First-principles data

## monoclinic NiGeO2 [P21/c, monoclinic]
r2SCAN+U results
net moment: 0.00 μB per formula unit

## orthorhombic Sc2CoAs [Amm2, orthorhombic]
r2SCAN meta-GGA results
magnetic moment: 0.00 μB per formula unit